Calculated properties

With r²SCAN, we obtain for AuPdRhZn₃Zr₃ (P6̄) a volume-normalised absorption cross-section of a small spherical particle in water over 400–700 nm of 14 μm²/μm³ and a volume-normalised absorption cross-section of a small spherical particle in water over 700–1350 nm of 5.2 μm²/μm³.

Calculations on C₃GaGe₃N (Pm) with GGA-PBEsol yield a bulk modulus K of 184 GPa.